DFT results

We ran r²SCAN+rVV10 on Au4Sr (Cmmm, #65) and found that its magnetic moment per atom is 0.0 μB per atom.

We ran r²SCAN+rVV10 on RuCs2ONI5 (Pnma, #62) and found that its mass density is 4.75 g/cm3, its energy relative to the most stable decomposition products is 42 meV/atom and its E_coh per atom is 3.24 eV per atom.

When PbGaY (F-43m, #216) is calculated with PBEsol, the lowest zone-center optical phonon frequency (negative if imaginary) is 102.1 cm⁻¹.

When AlRbS2 (C2/c, #15) is calculated with r²SCAN+rVV10, the atomic volume is 28 Å³/atom.